According to PBE, tetragonal SrMn₄Cu₅Zn₂ (P4/mbm, #127) has a cell volume (24 atoms) of 374.2 Å³.
According to Stillinger-Weber (force field), trigonal Cd₅HgS₆ (P3m1, #156) has a unit cell volume (12 atoms) of 298.6 Å³ and a volume per atom of 24.89 Å³.
At the r2SCAN level, NiAsO2 (P2/c) shows a conventional cell volume (Z = 2) of 91.68 Å³ and a volume per atom of 11.46 Å³.
According to r2SCAN, tetragonal NaBr₂F₈ (I422, #97) has a unit-cell volume of 348.0 Å³ and a number of atoms in the cell of 22.
According to PBEsol, Cu3Au-type Ni₃In has a unit cell volume of 49.96 Å³, a number of formula units Z of 1 and a volume per atom of 12.49 Å³.
At the PBEsol level, CsBiN (C2/m) shows a cell volume V of 435.3 Å³, a number of formula units Z of 4 and a volume per atom of 36.27 Å³.
At the SG4 level, NbAl (P-6m2) shows a unit cell volume of 33.81 Å³, a number of formula units Z of 1 and a volume per atom of 16.91 Å³.
According to HSE06, tetragonal Ti₃Ga (I4/mmm, #139) has a unit cell volume of 129.9 Å³ and a number of formula units Z of 2.
At the r2SCAN level, tetragonal Ca₄SnSb (P4/mmm, #123) shows a conventional cell volume (Z = 1) of 207.6 Å³.
According to PBE+U, LiFe2Ga3O8 (Pmna) has a unit cell volume (Z = 2) of 293.7 Å³.
At the r2SCAN level, tetragonal lithium thioantimonate (I4̄2m, #121) shows a cell volume V of 348.6 Å³ and a number of atoms in the cell of 16.
At the r2SCAN level, orthorhombic Ag₃Au₁₃ (Amm2, #38) shows a unit cell volume (Z = 2) of 558.7 Å³ and a volume per atom of 17.46 Å³.
At the r2SCAN level, monoclinic Li₂Dy₂HfS₆ (C2/m, #12) shows a unit cell volume of 474.3 Å³, a number of formula units Z of 2 and a volume per atom of 21.56 Å³.
According to r2SCAN, cubic AuMnSi (F4̄3m, #216) has a unit cell volume of 214.6 Å³ and a number of atoms in the cell of 12.
At the PBEsol level, tetragonal MgNb₂Pt₉ (P4/mmm, #123) shows a unit cell volume of 183.6 Å³, a number of formula units Z of 1 and a volume per atom of 15.30 Å³.
At the PBE level, hexagonal LiHgSn (P6₃/mmc, #194) shows a cell volume V of 140.0 Å³, a number of atoms in the cell of 6 and a volume per atom of 23.33 Å³.